DFT results

crystal & space group & method & remark & result \\
\hline
orthorhombic GaAl2P3 & C2221 & DFT-HSE06 & - & unit cell volume 491.8 Å³; number of formula units Z 4 \\
tetragonal Mn4Ni15Al & P4/mmm & DFT-r2SCAN & - & unit cell volume 222.6 Å³; number of formula units Z 1 \\
monoclinic NiP2 & C2/c & GAM & - & unit cell volume 178.6 Å³; number of atoms in the cell 12 \\
monoclinic Ru4NiAl3Ge2 & C2/m & DFT-r2SCAN & - & unit cell volume 260.7 Å³; number of formula units Z 2; volume per atom 13.03 Å³ \\
hcp Al & - & DFT (LDA) & - & unit cell volume (2 atoms) 32.05 Å³ \\
rhombohedral LiAlTe2 & R3m & AM05 & - & unit cell volume (hexagonal axes, Z = 3) 358.8 Å³ \\
tetragonal ordered Hf0.5Zr0.5C & I41/amd & PET-MAD-S 1.6 (machine-learned potential) & - & unit cell volume (16 atoms) 205.3 Å³; volume per atom 12.83 Å³ \\
trigonal MoSSe & P-3m1 & optB88-vdW & - & unit cell volume (6 atoms) 118.7 Å³ \\
tetragonal CGeSi14 & P-42m & AM05 & - & unit cell volume 301.9 Å³; number of atoms in the cell 16 \\
Ba3SrPo4 & Pm-3m & PBEsol+D3 & - & unit cell volume 334.1 Å³; number of atoms in the cell 8 \\
orthorhombic NaYSeTe & I212121 & DFT-r2SCAN & doubtful: it relaxed to a cell whose proportions differ from the given one's by over 8% & unit cell volume (16 atoms) 541.1 Å³; volume per atom 33.82 Å³ \\
tetragonal BaCdSbF & P4/nmm & DFT-r2SCAN & - & unit cell volume (Z = 2) 208.5 Å³ \\
monoclinic Al2InGa5As8 & Cm & DFT-r2SCAN & - & unit cell volume 750.1 Å³; number of atoms in the cell 32 \\
trigonal MgAgCl3 & P-31m & DFT-r2SCAN & - & unit cell volume (10 atoms) 229.8 Å³; volume per atom 22.98 Å³ \\
Sr3BPO3 & P63/mmc & PBEsol+D3(BJ) & - & unit cell volume 289.4 Å³; number of formula units Z 2 \\
Co3NiAl4 & Im-3m & HSEsol & doubtful & unit cell volume (Z = 2) 184.6 Å³; volume per atom 11.54 Å³ \\
CsLiTl2O4 & R3m & DFT-r2SCAN & - & unit cell volume (hexagonal axes) 375.8 Å³; number of formula units Z 3 \\
TiCu2Ga5 & I4/mmm & DFT-r2SCAN & - & unit cell volume (16 atoms) 229.6 Å³ \\
Ge & - & DFT (LDA) & - & unit cell volume 178.1 Å³; number of atoms in the cell 8; volume per atom 22.26 Å³ \\
orthorhombic TiZr2C2 & Immm & SevenNet-0 (machine-learned potential) & - & unit cell volume 146.6 Å³; number of formula units Z 2; volume per atom 14.66 Å³ \\
chalcopyrite AgInS2 & I-42d & SevenNet-l3i5 (machine-learned potential) & - & unit cell volume 404.7 Å³; number of formula units Z 4 \\
orthorhombic YScIn2N4 & Cmmm & MACE-MPA-0 (machine-learned potential) & - & unit cell volume (Z = 2) 209.0 Å³ \\
tetragonal Sr2PtCoSi2 & P-4m2 & DFT-PBEsol & - & unit cell volume (Z = 1) 135.6 Å³ \\
LaNiSnH2 & P63/mmc & PET-OMat-S (machine-learned potential) & - & unit cell volume 148.0 Å³; number of atoms in the cell 10 \\